Calculated properties

tetragonal RhBaSbF in P4/nmm, tetragonal was studied in r²SCAN, where its Rh magnetic moment equals 0.29 Bohr magnetons.

Zr6C3O2 in C2/m was studied in BEEF-vdW (remark: doubtful: it includes the strain energy of another functional's geometry), where its heat of formation equals -1.57 eV/atom.

cubic InMgYCa in F4̄3m, cubic was studied in r²SCAN, where its calcium 3d density of states at the Fermi energy per eV per calcium atom equals 0.50, its yttrium 4d density of states at the Fermi energy per eV per yttrium atom equals 0.83, its indium 5s density of states at the Fermi energy per eV per indium atom equals 0.019 and its indium 5p density of states at the Fermi energy per eV per indium atom equals 0.098.

Within r2SCAN+rVV10, triclinic C₁₀H₁₆O₅ in P1̄, triclinic is found to have a density-of-states mass of conduction electrons of 4.4 m_0, a NC (300 K) of 2.3e+20 cm⁻³, a gap to the next-higher conduction band of 0.10 eV, a mh* of 8.7 m_0, a valence-band density-of-states effective mass of 5.9 m_0 and a NV (300 K) of 3.6e+20 cm⁻³.

Hf2CuSi4 in Cmcm was studied in r²SCAN, where its Vzz(Cu) equals 1.38 ×10²¹ V/m², its EFG asymmetry parameter η at the Cu site equals 0.01, its absolute value of the nuclear quadrupole coupling constant of copper equals 7.34 MHz and its highest pure quadrupole resonance frequency of copper equals 3.67 MHz.

Within r²SCAN, tetragonal CeLaSi in I4/mmm, tetragonal is found to have a ρλ along the worst axis of 33.2 ×10⁻¹⁶ Ω m² and a current spin polarization of -35 %.

tetragonal CoNi₂Sb in P4/mmm, tetragonal was studied in r²SCAN, where its relative change in magnetic moment per unit volumetric strain, (dM/M)/(dV/V) equals 0.87 and its hydrostatic bulk modulus equals 179 GPa.

Within r2SCAN with HSE06 band edges, a nitrogen substitutional on oxygen (NO) in orthorhombic Mg₂SiO₄ in Cmc2₁, orthorhombic (at (0, 0.01, 0.25), Wyckoff 4a) (remark: further charges may be stable) is found to have a number of unpaired electrons (q = 0) of 1 and a number of unpaired electrons (q = -1) of 0.00.

triclinic Mo₂ScZn₃O₈ in P1̄, triclinic was studied in r2SCAN+U, where its heat of formation equals -2.18 eV/atom.

Within r2SCAN with spin–orbit coupling, Sb3SeS3 in P-1 (remark: The undoped crystal's own electrons and holes change the coefficient by 10 μV/K or more up to 10²¹ per cm³ at 300 K, up to 10²¹ at 600 K and up to 10²¹ at 900 K, and the second set's often at heavier doping and lower temperature too. Those values, of which some even have their sign reversed, hang on the overlap, and on giving electrons and holes the same relaxation time. r2SCAN can close a real gap. HSE06 gives these bands no gap) is found to have a ni at 300 K of 2.2e+21 cm⁻³, a ni at 600 K of 2.2e+21 cm⁻³ and a ni at 900 K of 2.1e+21 cm⁻³.

Within r2SCAN+U, tetragonal CuCa₂F₆ in P4₂/mnm, tetragonal is found to have a mean Bader basin volume V_Bader of Ca of 11.8 Å^3, a mean Bader basin volume V_Bader of Cu of 9.1 Å^3 and a mean Bader basin volume V_Bader of F of 15.7 Å^3.

Experimentally, Rh3Th7 (P63mc) has a = 10.02 Å (D10_2). Within HSE06, hexagonal Rh₃Th₇ in P6₃mc, hexagonal is found to have a cell length a of 9.997 Å and a lattice parameter c of 6.298 Å.

amorphous Ge₂₂Sb₁₀Te₂₉Se₃₉ (at.%) was studied in r2SCAN+rVV10 (remark: a learned potential made the glass), where its density ρ equals 4.89 g/cc.

trigonal ordered Ga₀.₅Al₀.₅P₀.₅Sb₀.₅ in P3m1, trigonal was studied in LDA, where its elastic modulus C44 equals 30.33 GPa, its Poisson's ratio (Hill) equals 0.265, its empirically predicted hardness HV equals 5.554 GPa, its polycrystalline longitudinal sound velocity equals 5.152 km/s, its isotropic aggregate VS equals 2.912 km/s and its Debye temperature from elastic constants equals 334.9 K.

Within r²SCAN, an antimony substitutional on selenium (SbSe) in monoclinic Gd₅Se₂O₁₀Br₃ in C2/m, monoclinic (substituted fraction x = 1/4) is found to have a theoretical largest Eg near the Fermi energy of 3.015 eV and a theoretical energy separation between the highest filled and lowest empty states of 0.592 eV.

rhombohedral As₃Se₄ in R3̄m, rhombohedral was studied in r2SCAN+rVV10, where its heat of formation equals 0.00 eV/atom.